orthorhombic yttrium scandium sulfide (YSc<sub>4</sub>S<sub>5</sub>) (space group Immm) was studied in r²SCAN, where its field gradient Vzz (Y) equals -3.16 ×10²¹ V/m² and its field gradient's asymmetry (Y) equals 0.28. The point defect Sc<sub>Mg</sub> in antifluorite magnesium stannide (space group Fm-3m) was studied in r2SCAN with HSE06 band edges, where its unpaired electrons (charge +1) equals 0.00 and its unpaired electrons (charge 0) equals 1.